Y4Mg3Ir2 [P2/m] by LDA → unit-cell volume (9 atoms) 211.2 Å³
Cr5 Ge3 [I4/mcm] by r²SCAN → volume of the unit cell 397.4 Å³, number of formula units Z 4